sodium carbonate (Na$_{2}$CO$_{3}$) (space group C2/c); DFT (r2SCAN); net magnetization: 0.00 μB per atom